First-principles data

According to r²SCAN, Hf2CoIn [C2/m] has a per-atom electron population of the occupied In(5p) states of 2.3 and an occupied In 5p band center relative to the Fermi level of -2.80 eV.
According to r²SCAN, AtBi₂LaO₄ [P4/mmm] has a per-atom electron population of the occupied La(5d) states of 1.1, a mean energy of the filled lanthanum 5d states measured from the valence band edge of -3.48 eV, a per-atom electron population of the occupied La(4f) states of 0.2, a mean energy of the filled lanthanum 4f states measured from the valence band edge of -2.28 eV, a per-atom electron population of the occupied Bi(6s) states of 1.7 and a mean energy of the filled bismuth 6s states measured from the valence band edge of -9.27 eV.
According to r2SCAN+rVV10, Ba8Sb5Te [I-4] has a per-atom electron population of the occupied Te(5s) states of 1.9, an occupied Te 5s band center relative to the Fermi level of -10.34 eV, a per-atom electron population of the occupied Te(5p) states of 5.4 and an occupied Te 5p band center relative to the Fermi level of -2.16 eV.
At the r²SCAN level, lanthanum ruthenium boride (La₂Ru₅B₄) [Fmmm] shows a per-atom electron population of the occupied La(5d) states of 2.0, an occupied La 5d band center relative to the Fermi level of -2.66 eV, a per-atom electron population of the occupied La(4f) states of 0.2, an occupied La 4f band center relative to the Fermi level of -1.74 eV, a per-atom electron population of the occupied Ru(4d) states of 7.2 and an occupied Ru 4d band center relative to the Fermi level of -2.46 eV.
According to r²SCAN, strontium zinc silicide (SrZnSi) [P6₃/mmc] has a per-atom electron population of the occupied Zn(3d) states of 10, an occupied Zn 3d band center relative to the Fermi level of -7.47 eV, a per-atom electron population of the occupied Si(3p) states of 4.2 and an occupied Si 3p band center relative to the Fermi level of -1.97 eV.
At the r²SCAN level, cesium rubidium lead fluoride (CsRbPb₂F₆) [Amm2] shows a per-atom electron population of the occupied Cs(5p) states of 5.9, a mean energy of the filled cesium 5p states measured from the valence band edge of -7.03 eV, a per-atom electron population of the occupied Rb(4p) states of 6.0, a mean energy of the filled rubidium 4p states measured from the valence band edge of -9.51 eV, a per-atom electron population of the occupied Pb(6s) states of 1.8 and a mean energy of the filled lead 6s states measured from the valence band edge of -5.18 eV.
At the r²SCAN level, La₂Pt₄Ga₃Bi intermetallic [P4̄m2] shows a per-atom electron population of the occupied Bi(6p) states of 3.1 and an occupied Bi 6p band center relative to the Fermi level of -4.01 eV.
According to r2SCAN+rVV10, platinum telluride (Pt₂Te) [Cmcm] has a per-atom electron population of the occupied Pt(5d) states of 8.9, an occupied Pt 5d band center relative to the Fermi level of -3.56 eV, a per-atom electron population of the occupied Te(5s) states of 1.8, an occupied Te 5s band center relative to the Fermi level of -12.29 eV, a per-atom electron population of the occupied Te(5p) states of 4.0 and an occupied Te 5p band center relative to the Fermi level of -4.41 eV.
At the r²SCAN level, EuZn₂Sn₂ intermetallic [P2₁/m] shows a per-atom electron population of the occupied Eu(5d) states of 1.8, an occupied Eu 5d band center relative to the Fermi level of -3.39 eV, a per-atom electron population of the occupied Eu(4f) states of 6.9, an occupied Eu 4f band center relative to the Fermi level of -0.51 eV, a per-atom electron population of the occupied Zn(3d) states of 10 and an occupied Zn 3d band center relative to the Fermi level of -8.00 eV.
According to r²SCAN, Pd6Pt5Sn [Cmmm] has a per-atom electron population of the occupied Sn(5p) states of 2.5 and an occupied Sn 5p band center relative to the Fermi level of -4.60 eV.
According to r²SCAN, Ca₃Pd₈Au intermetallic [R3m] has a per-atom electron population of the occupied Pd(4d) states of 9.5, an occupied Pd 4d band center relative to the Fermi level of -2.63 eV, a per-atom electron population of the occupied Au(5d) states of 9.8 and an occupied Au 5d band center relative to the Fermi level of -3.76 eV.
At the r²SCAN level, Ba₃Ga₄Al₂ intermetallic [C2/m] shows a per-atom electron population of the occupied Ba(5p) states of 5.9, an occupied Ba 5p band center relative to the Fermi level of -13.85 eV, a per-atom electron population of the occupied Ga(4s) states of 1.2, an occupied Ga 4s band center relative to the Fermi level of -6.12 eV, a per-atom electron population of the occupied Ga(4p) states of 2.6 and an occupied Ga 4p band center relative to the Fermi level of -2.04 eV.
According to r2SCAN+rVV10, C₈H₆O₅Zn [C2/c] has a per-atom electron population of the occupied Zn(3d) states of 9.9, a mean energy of the filled zinc 3d states measured from the valence band edge of -4.19 eV, a per-atom electron population of the occupied H(1s) states of 0.6, a mean energy of the filled hydrogen 1s states measured from the valence band edge of -5.69 eV, a per-atom electron population of the occupied C(2p) states of 2.6 and a mean energy of the filled carbon 2p states measured from the valence band edge of -4.48 eV.
According to r²SCAN, molybdenum boride (Mo₃B) [Cmcm] has a per-atom electron population of the occupied Mo(4d) states of 5.1, an occupied Mo 4d band center relative to the Fermi level of -2.85 eV, a per-atom electron population of the occupied B(2p) states of 2.5 and an occupied B 2p band center relative to the Fermi level of -3.83 eV.
According to r2SCAN+rVV10, C₄H₂Ag₂O₄ [P2₁/c] has a per-atom electron population of the occupied O(2p) states of 4.7 and a mean energy of the filled oxygen 2p states measured from the valence band edge of -4.15 eV.
According to r²SCAN, tetragonal MnRh₂Sb has a per-atom electron population of the occupied Rh(4d) states of 8.5, an occupied Rh 4d band center relative to the Fermi level of -2.98 eV, a per-atom electron population of the occupied Mn(3d) states of 5.6, an occupied Mn 3d band center relative to the Fermi level of -3.19 eV, a per-atom electron population of the occupied Sb(5s) states of 1.5 and an occupied Sb 5s band center relative to the Fermi level of -11.24 eV.
According to r²SCAN, Pd5CuAg2 [I4/mmm] has a per-atom electron population of the occupied Pd(4d) states of 9.4, an occupied Pd 4d band center relative to the Fermi level of -2.14 eV, a per-atom electron population of the occupied Cu(3d) states of 9.8, an occupied Cu 3d band center relative to the Fermi level of -1.78 eV, a per-atom electron population of the occupied Ag(4d) states of 9.8 and an occupied Ag 4d band center relative to the Fermi level of -4.21 eV.
According to r²SCAN, erbium cobalt germanide (Er₂Co₃Ge₅) [C2/c] has a per-atom electron population of the occupied Ge(4p) states of 2.9 and an occupied Ge 4p band center relative to the Fermi level of -3.87 eV.
At the r2SCAN+rVV10 level, C₁₂H₁₉N₅O₂ [P1̄] shows a per-atom electron population of the occupied C(2p) states of 2.6, a mean energy of the filled carbon 2p states measured from the valence band edge of -6.16 eV, a per-atom electron population of the occupied H(1s) states of 0.7, a mean energy of the filled hydrogen 1s states measured from the valence band edge of -5.93 eV, a per-atom electron population of the occupied O(2p) states of 4.5 and a mean energy of the filled oxygen 2p states measured from the valence band edge of -3.93 eV.
At the r²SCAN level, Sr₈MgCu₂ intermetallic [C2/m] shows a per-atom electron population of the occupied Cu(3d) states of 9.9 and an occupied Cu 3d band center relative to the Fermi level of -2.74 eV.
According to r2SCAN+rVV10, Cl₅NbOTl₂ [I4mm] has a per-atom electron population of the occupied O(2p) states of 4.5, a mean energy of the filled oxygen 2p states measured from the valence band edge of -2.56 eV, a per-atom electron population of the occupied Cl(3p) states of 5.4 and a mean energy of the filled chlorine 3p states measured from the valence band edge of -1.77 eV.
According to r²SCAN, Ti₉In₂Ga intermetallic [P4/mmm] has a per-atom electron population of the occupied Ti(3d) states of 2.9, an occupied Ti 3d band center relative to the Fermi level of -1.51 eV, a per-atom electron population of the occupied In(5s) states of 1.2, an occupied In 5s band center relative to the Fermi level of -6.39 eV, a per-atom electron population of the occupied In(5p) states of 2.9 and an occupied In 5p band center relative to the Fermi level of -2.43 eV.
According to r²SCAN, PrPdGa intermetallic [Pnma] has a per-atom electron population of the occupied Pr(5d) states of 2.2, an occupied Pr 5d band center relative to the Fermi level of -2.36 eV, a per-atom electron population of the occupied Pd(4d) states of 9.2, an occupied Pd 4d band center relative to the Fermi level of -3.44 eV, a per-atom electron population of the occupied Ga(4s) states of 1.2 and an occupied Ga 4s band center relative to the Fermi level of -6.46 eV.
At the r²SCAN level, CuAu₂Ga₂ intermetallic [Cmc2₁] shows a per-atom electron population of the occupied Ga(4p) states of 2.4 and an occupied Ga 4p band center relative to the Fermi level of -4.30 eV.